Formula  Symmetry  Method  Result
Rh$_{2}$In$_{5}$  C2/m  r2SCAN meta-GGA  Rh 4d projected DOS at the Fermi level (states/eV per Rh atom) 0.32; In 5s projected DOS at the Fermi level (states/eV per In atom) 0.046; In 5p projected DOS at the Fermi level (states/eV per In atom) 0.20
Sn$_{4}$Sb$_{2}$AsSe  Fmm2  r²SCAN+rVV10  Se 4p projected DOS at the Fermi level (states/eV per Se atom) 0.16
BaPdZnSi$_{2}$  I$\bar{4}$m2  r2SCAN meta-GGA  Ba 5d projected DOS at the Fermi level (states/eV per Ba atom) 0.42; Pd 4d projected DOS at the Fermi level (states/eV per Pd atom) 0.27; Zn 3d projected DOS at the Fermi level (states/eV per Zn atom) 0.015; Si 3p projected DOS at the Fermi level (states/eV per Si atom) 0.44
CeCr$_{2}$Si$_{2}$C  P4/mmm  r2SCAN meta-GGA  Ce 5d projected DOS at the Fermi level (states/eV per Ce atom) 0.47; Ce 4f projected DOS at the Fermi level (states/eV per Ce atom) 1.84; Cr 3d projected DOS at the Fermi level (states/eV per Cr atom) 0.81; Si 3p projected DOS at the Fermi level (states/eV per Si atom) 0.12; C 2p projected DOS at the Fermi level (states/eV per C atom) 0.18
BaPd$_{8}$As$_{4}$  I4/m  r2SCAN meta-GGA  Ba 5d projected DOS at the Fermi level (states/eV per Ba atom) 0.31; Pd 4d projected DOS at the Fermi level (states/eV per Pd atom) 0.31; As 4s projected DOS at the Fermi level (states/eV per As atom) 0.038; As 4p projected DOS at the Fermi level (states/eV per As atom) 0.48
TiSnSe  P4/nmm  r2SCAN meta-GGA  Ti 3d projected DOS at the Fermi level (states/eV per Ti atom) 0.92; Sn 5s projected DOS at the Fermi level (states/eV per Sn atom) 0.018; Sn 5p projected DOS at the Fermi level (states/eV per Sn atom) 0.086; Se 4p projected DOS at the Fermi level (states/eV per Se atom) 0.047
Sr$_{2}$Zn$_{2}$Bi$_{3}$  C2/m  r²SCAN+rVV10  Sr 4d projected DOS at the Fermi level (states/eV per Sr atom) 0.017; Zn 3d projected DOS at the Fermi level (states/eV per Zn atom) 0.001; Bi 6s projected DOS at the Fermi level (states/eV per Bi atom) 0.002; Bi 6p projected DOS at the Fermi level (states/eV per Bi atom) 0.051
Mn$_{3}$CoP$_{4}$  Pm  r2SCAN meta-GGA  Mn 3d projected DOS at the Fermi level (states/eV per Mn atom) 0.37; Co 3d projected DOS at the Fermi level (states/eV per Co atom) 0.30; P 3p projected DOS at the Fermi level (states/eV per P atom) 0.070
La$_{4}$SnPTe$_{2}$  P2/m  r²SCAN+rVV10  La 5d projected DOS at the Fermi level (states/eV per La atom) 0.48; La 4f projected DOS at the Fermi level (states/eV per La atom) 0.067; Sn 5s projected DOS at the Fermi level (states/eV per Sn atom) 0.002; Sn 5p projected DOS at the Fermi level (states/eV per Sn atom) 0.15; P 3p projected DOS at the Fermi level (states/eV per P atom) 0.045; Te 5s projected DOS at the Fermi level (states/eV per Te atom) 0.002
V$_{5}$Si$_{3}$N  P6$_{3}$/mcm  r2SCAN meta-GGA  V 3d projected DOS at the Fermi level (states/eV per V atom) 1.06; Si 3p projected DOS at the Fermi level (states/eV per Si atom) 0.049; N 2p projected DOS at the Fermi level (states/eV per N atom) 0.070
Sc$_{4}$IrGa$_{12}$  Im$\bar{3}$m  r2SCAN meta-GGA  Sc 3d projected DOS at the Fermi level (states/eV per Sc atom) 0.42; Ir 5d projected DOS at the Fermi level (states/eV per Ir atom) 0.28; Ga 4s projected DOS at the Fermi level (states/eV per Ga atom) 0.045; Ga 4p projected DOS at the Fermi level (states/eV per Ga atom) 0.15
Ta$_{4}$Nb$_{7}$  P$\bar{1}$  r2SCAN meta-GGA  Ta 5d projected DOS at the Fermi level (states/eV per Ta atom) 1.16; Nb 4d projected DOS at the Fermi level (states/eV per Nb atom) 1.12
Ba2Ga5Al3  Ibam  r2SCAN meta-GGA  Ba 5d projected DOS at the Fermi level (states/eV per Ba atom) 0.18; Ga 4s projected DOS at the Fermi level (states/eV per Ga atom) 0.049; Ga 4p projected DOS at the Fermi level (states/eV per Ga atom) 0.19; Al 3p projected DOS at the Fermi level (states/eV per Al atom) 0.19
Sr2Mg4GaSn3  P-4m2  r2SCAN meta-GGA  Sr 4d projected DOS at the Fermi level (states/eV per Sr atom) 0.26; Ga 4s projected DOS at the Fermi level (states/eV per Ga atom) 0.16; Ga 4p projected DOS at the Fermi level (states/eV per Ga atom) 0.44; Sn 5s projected DOS at the Fermi level (states/eV per Sn atom) 0.021; Sn 5p projected DOS at the Fermi level (states/eV per Sn atom) 0.59
Ca2Zn2Ga  Immm  r2SCAN meta-GGA  Ca 3d projected DOS at the Fermi level (states/eV per Ca atom) 0.43; Zn 3d projected DOS at the Fermi level (states/eV per Zn atom) 0.008; Ga 4s projected DOS at the Fermi level (states/eV per Ga atom) 0.023; Ga 4p projected DOS at the Fermi level (states/eV per Ga atom) 0.36
K$_{4}$Pu$_{3}$HfS$_{8}$  R$\bar{3}$m  r²SCAN+rVV10  Pu 6d projected DOS at the Fermi level (states/eV per Pu atom) 0.32; Pu 5f projected DOS at the Fermi level (states/eV per Pu atom) 2.09; Hf 5d projected DOS at the Fermi level (states/eV per Hf atom) 0.47; S 3p projected DOS at the Fermi level (states/eV per S atom) 0.038